Calculated properties

We ran DFT (r2SCAN) on TaO [Pm3̄m, cubic] and found that its total spin moment per formula unit is 0.00 μB.
When Hf7WO16 [P1] is calculated with DFT (r2SCAN), the total magnetic moment is 0.00 μB per formula unit.
We ran DFT-PBE on Li₂Ni₃P [P3̄m1, trigonal] and found that its net magnetic moment is 0.00 μB/formula unit.
We ran rev-vdW-DF2 on BiSbTe₃ [R3̄m, rhombohedral] and found that its total magnetic moment is 0.00 μB/formula unit.